Computed values

| crystal | space group | functional | result |
|---|---|---|---|
| NaCm(SO4)2 | P-1 | r2SCAN | principal EFG component Vzz at the Na site 0.83 ×10²¹ V/m²; EFG asymmetry parameter η at the Na site 0.48; Na NQCC (absolute value) 2.08 MHz; highest-frequency Na NQR line 1.08 MHz |
| Mn(N2H4)(SO4) | Pccn | r2SCAN | principal EFG component Vzz at the Mn site -4.12 ×10²¹ V/m²; EFG asymmetry parameter η at the Mn site 0.22; Mn NQCC (absolute value) 32.9 MHz; highest-frequency Mn NQR line 9.77 MHz; principal EFG component Vzz at the N site -9.33 ×10²¹ V/m²; EFG asymmetry parameter η at the N site 0.99 |